DFT results

compound; space group; case; theory; remark; result
tetragonal TiSn₂O₆; P4₂/mnm; at 600 kelvin; r²SCAN; -; "κ_L ∥ a (within one 100 nm grain) 6.0 W m-1 K-1; κ_L along b in a single 100 nm grain 6.0 W m-1 K-1; lattice thermal conductivity along the c axis within a single 100 nm grain 6.6 W m-1 K-1"
Ni3In2Se2; R-3m; neutral Ni vacancy, Ni-rich; r²SCAN; -; "unrelaxed defect formation energy 0.74 eV; net moment change 0.0 μB"
monoclinic LaCuTeSe; P2₁/c; -; HSE; -; "calculated smallest valence-to-conduction band separation at the same k-point 1.02 eV; calculated E_g (with SOC) 0.81 eV; calculated min. direct gap (incl. SOC) 0.81 eV"
tetragonal YAuGa₅; P4/mmm; -; r²SCAN; -; "unscreened Drude plasma energy 6.00 eV; lowest of the three principal unscreened plasma energies 4.60 eV; position of the lowest plasmon resonance 13.91 eV; quasi-static Q_LSPR (−ε_1/ε_2) at 633 nm 0.15; opaque-surface solar absorptance α_sol 29 %; light transmittance τ_v of a 10 nm layer 14 %"
orthorhombic SrCaAuGa; Amm2; -; r²SCAN; -; "unscreened Drude plasma energy 4.09 eV; lowest of the three principal unscreened plasma energies 2.62 eV; position of the lowest plasmon resonance 9.37 eV; quasi-static Q_LSPR (−ε_1/ε_2) at 633 nm 0.75; opaque-surface solar absorptance α_sol 38 %; light transmittance τ_v of a 10 nm layer 47 %"
La2Mg16Ru; R3m; 99Ru Mössbauer spectrum; r²SCAN; -; "Ru IS vs. Ru metal -0.59 mm/s; nuclear quadrupole coupling constant of ruthenium 1.27 mm/s; principal component of the electric field gradient at the ruthenium site 16.4 ×10²¹ V/m²; electric field gradient asymmetry η at the ruthenium nucleus 0.00"
melt-quenched amorphous In₂O₃-ZnO-HfO₂ (34.6 mol% HfO₂ and 23.5 mol% In₂O₃, balance ZnO); -; -; r2SCAN+rVV10; a learned potential made the glass; "vibrational specific heat (harmonic, T = 500 K) 0.403 J g⁻¹ K⁻¹; vibrational specific heat (harmonic, T = 600 K) 0.414 J g⁻¹ K⁻¹"
Sr2Zn4Ge3Bi; P-4m2; -; r²SCAN; -; "absolute value of the nuclear quadrupole coupling constant of bismuth 492 MHz; max. NQR freq. (Bi) 82.0 MHz"
orthorhombic Sr₂YScPt₄Zn₂; C222; -; r²SCAN; -; mean Y–neighbor distance (8 nearest neighbors) 2.896 angstrom
monoclinic AuSn; P2₁/m; -; r²SCAN; -; "plasma frequency 8.39 eV; rms Fermi velocity ⟨v_F²⟩^(1/2) 12.2 ×10⁵ m/s; resistivity–mean free path product (ρλ) 8.89 ×10⁻¹⁶ Ω m²; ω_p,min 7.83 eV; maximum plasma frequency 8.73 eV; resistivity × MFP along the best axis 8.26 ×10⁻¹⁶ Ω m²"
SnBr2; P-3m1; -; PET-MAD-S 1.6 (machine-learned potential); doubtful: it includes the strain energy of another functional's geometry; ΔE (vs. Pnma phase) 33.83 meV atom⁻¹
tetragonal Li₄TcH₅; I4/m; -; r²SCAN; -; bulk elastic modulus 53 GPa
monoclinic Ni₂SiTe₄; C2/m; -; r2SCAN+rVV10; -; atomic volume 24.0 Å3/atom
MgMnIr2; P4/mmm; -; r²SCAN; metallic, and in good metals electrons carry most of the heat; "B/G 1.79; longitudinal wave speed c_L 4.94 km/s; v_t 2.80 km/s; average acoustic velocity 3.11 km/s; Θ_D 383 K; minimum lattice thermal conductivity 1.0 W m-1 K-1"
monoclinic NiBSe₃; C2/m; at 600 kelvin; r2SCAN+rVV10; -; "median mean free path Λ of thermal energy carriers 94 nm; median v_g of heat-carrying phonons 3.1 km/s; median phonon lifetime (heat-carrying modes) 25 ps"
orthorhombic ordered Ba₀.₂₅Ca₀.₇₅S; Cmmm; strained +4.5% in shear between [001] and [100]; r2SCAN+rVV10; -; "strain energy 8.579 meV atom⁻¹; tangential stress 2.423 GPa"